Computed values

hybrid DFT (HSE06) run on hexagonal Na2LiP [P6_3/mmc] finished: calculated minimum vertical gap between the valence and conduction bands = 1.54 eV